DFT results

BiMgSbO<sub>6</sub> [P4<sub>2</sub>nm] was studied in r2SCAN+rVV10, where its magnetic moment per formula unit equals 0.00 μB.
Within LDA, CaIr2O6 [P-31m] (remark: other calculations of this phase find no net moment) is found to have a magnetic moment per formula unit of 1.98 μB.
Within r2SCAN+rVV10, TlScTe<sub>2</sub> [P-3m1] is found to have a magnetic moment per formula unit of 0.00 μB.
Within r2SCAN+U, GaCrMo<sub>2</sub>O<sub>8</sub> [Cm] is found to have a magnetic moment per formula unit of 0.00 μB.
AgLuS<sub>2</sub> [P2<sub>1</sub>/c] was studied in r²SCAN, where its magnetic moment per formula unit equals 0.00 μB.
Ba<sub>2</sub>Bi<sub>2</sub>OSe<sub>4</sub> [Pnma] was studied in r²SCAN, where its magnetic moment per formula unit equals 0.00 μB.
MgZrS<sub>2</sub> [P6<sub>3</sub>/mmc] was studied in GGA-PBE, where its magnetic moment per formula unit equals 0.00 μB.
Within r2SCAN+U, cesium lithium molybdate [P3] is found to have a magnetic moment per formula unit of 0.00 μB.
MnCo [P4/mmm] was studied in r2SCAN+SOC (remark: not the ground state; doubtful), where its magnetic moment per formula unit equals 1.30 μB.
Within r²SCAN, Rb<sub>2</sub>SnO<sub>2</sub> [P2<sub>1</sub>2<sub>1</sub>2<sub>1</sub>] is found to have a magnetic moment per formula unit of 0.00 μB.
Within r²SCAN, TlAgHg<sub>2</sub>Si<sub>2</sub>O<sub>2</sub>F<sub>12</sub> [P1] is found to have a magnetic moment per formula unit of 0.00 μB.
NiPt [P-3m1] was studied in LAK (remark: other calculations of this phase find no net moment), where its magnetic moment per formula unit equals 1.46 μB.